First-principles data

We ran DFT (PBEsol) on GaAlNAs (P2221) (+2% biaxial strain in the (010) plane) (remark: doubtful) and found that its electron-phonon coupling constant λ is 0.199 and its electrons' mean free path at 300 K is 13.04 nm.
We ran DFT (PBEsol) on Ag1 In1 Sn1 Ti1 (Pmmm) (at the lattice parameters of ZrAgInSn) and found that its electron-phonon coupling constant λ is 0.423 and its electrons' mean free path at 300 K is 6.418 nm.
We ran r2SCAN meta-GGA on Ca3 In1 O1 (Pm-3m) (remark: doubtful: two programs disagree under PBEsol) and found that its electron-phonon coupling constant λ is 1.270.
We ran r2SCAN meta-GGA on Ir1 Pt1 Si2 (Pmc2_1) and found that its electron-phonon coupling constant λ is 0.297 and its electrons' mean free path at 300 K is 11.26 nm.
When Pd (Fm-3m) is calculated with r2SCAN meta-GGA, the electron-phonon coupling constant λ is 0.384 and the electrons' mean free path at 300 K is 7.744 nm.
When ScYPtGa (Amm2) is calculated with r2SCAN meta-GGA, the electron-phonon coupling constant λ is 0.781 and the electrons' mean free path at 300 K is 2.238 nm.